DFT results

Formula; Space group; Method; Result
SrInP; P4/nmm, No. 129; DFT-PBEsol; "cell volume 167.4 Å³; number of atoms in the cell 6"
MoIr₂Co; Cmcm, No. 63; DFT-r2SCAN; "cell volume (Z = 4) 215.7 Å³; volume per atom 13.48 Å³"
BeZn₃Te₃S; R3m, No. 160; DFT-HSE06; cell volume (hexagonal axes, 24 atoms) 596.0 Å³
2H-WSSe; P6₃mc, No. 186; r²SCAN+D3(BJ); "cell volume 115.0 Å³; number of formula units Z 2"
LaIrIn₃; I4mm, No. 107; DFT (LDA); "cell volume 232.7 Å³; number of atoms in the cell 10"
thallium indium sulfide-III; -; DFT-PBEsol; "cell volume (8 atoms) 185.6 Å³; volume per atom 23.20 Å³"
YCo₂Si₂; I4/mmm, No. 139; DFT-r2SCAN; cell volume (Z = 2) 144.3 Å³
Cd₂BeS₂Te; I4̄m2, No. 119; DFT (LDA); "cell volume 271.0 Å³; number of atoms in the cell 12; volume per atom 22.58 Å³"
BaAuIn₂Si; I4mm, No. 107; DFT-r2SCAN; "cell volume 252.4 Å³; number of formula units Z 2"
La₂Sc₃O₇; C2/m, No. 12; DFT-r2SCAN; cell volume (24 atoms) 309.8 Å³
GaMoTe₂; F4̄3m, No. 216; r²SCAN+rVV10; cell volume (Z = 24) 3351 Å³
La₃ScAl₄O₁₂; Im3̄m, No. 229; DFT-r2SCAN; "cell volume (40 atoms) 419.4 Å³; volume per atom 10.48 Å³"
Mg₂PbGeBi₄; I4̄, No. 82; BLYP; "cell volume (16 atoms) 655.2 Å³; volume per atom 40.95 Å³"
RbPuIrO₆; C2/m, No. 12; DFT-r2SCAN; cell volume (Z = 4) 581.8 Å³
NiIn5; Pmma; DFT-PBEsol; cell volume (12 atoms) 261.7 Å³
CaYS₂; R3̄m, No. 166; PET-OMat-S (machine-learned potential); "cell volume (hexagonal axes) 263.8 Å³; number of atoms in the cell 12"
Mg2Hf2PdCdB6; P3m1; DFT-r2SCAN; "cell volume 143.6 Å³; number of atoms in the cell 12; volume per atom 11.97 Å³"
C₆FI₂N₃O₆; C2, No. 5; rVV10; cell volume (Z = 2) 572.2 Å³
Mg2ZrCu4Ge; P4/mmm; DFT-HSE06; "cell volume (Z = 1) 125.5 Å³; volume per atom 15.68 Å³"
Li₇Yb₂CuN₄; Imm2, No. 44; DFT-r2SCAN; cell volume (Z = 2) 343.8 Å³
Au₂AlGaSe₄; I222, No. 23; r²SCAN+D3(BJ); "cell volume 383.9 Å³; number of formula units Z 2; volume per atom 23.99 Å³"
Al₄N₂PAs; I4̄, No. 82; CHGNet 0.3.0 (machine-learned potential); cell volume (Z = 2) 250.5 Å³
Pb₂F₃; Im3̄m, No. 229; r²SCAN+rVV10; "cell volume 1506 Å³; number of atoms in the cell 80; volume per atom 18.83 Å³"
CsNS; Amm2, No. 38; DFT (LDA); "cell volume (6 atoms) 140.6 Å³; volume per atom 23.44 Å³"